Crystal	Space group	Method	Cell volume V [Å³]	Number of formula units Z
AuLi₂Cl	Fm-3m	PET-OMat-S (machine-learned potential)	296.3	4